DFT results

crystal  space group  method  result
K$_2$PuI$_4$Br$_2$  C2/m  r2SCAN+U  unit-cell volume 757.3 Å³; number of formula units Z 2
SrCaGa$_4$O$_8$  Imm2  r2SCAN  unit-cell volume 378.0 Å³; number of formula units Z 2
ScSn2TaO6  Pmm2  PBE  unit-cell volume 144.3 Å³; number of atoms in the cell 10
TiV2Ru  F-43m  MS1  unit-cell volume (Z = 4) 222.0 Å³; volume per atom 13.88 Å³
Sc$_2$ZrAlN  P4/mmm  PBEsol  unit-cell volume 83.97 Å³; number of formula units Z 1; volume per atom 16.79 Å³
U$_3$Sb$_4$Te$_2$  Immm  PBE  unit-cell volume 531.2 Å³; number of formula units Z 2
Hf2Re3Fe  R-3m  SevenNet-l3i5 (machine-learned potential)  unit-cell volume (hexagonal axes, Z = 3) 297.0 Å³; volume per atom 16.50 Å³
AcCd$_2$BiO$_6$  R3  HSE06  unit-cell volume (hexagonal axes) 457.5 Å³; number of formula units Z 3
In$_2$Ga$_2$AlN$_5$  R3m  PET-OMat-S (machine-learned potential)  unit-cell volume (hexagonal axes) 324.2 Å³; number of formula units Z 3
IrCu2  C2/m  vdW-DF3-opt2  unit-cell volume (12 atoms) 151.2 Å³; volume per atom 12.60 Å³
RbNi$_2$CoO$_6$  P-31m  r2SCAN+U  unit-cell volume (10 atoms) 135.2 Å³; volume per atom 13.52 Å³
Hf$_2$Ni$_5$N  P-3  r2SCAN  unit-cell volume (Z = 4) 394.9 Å³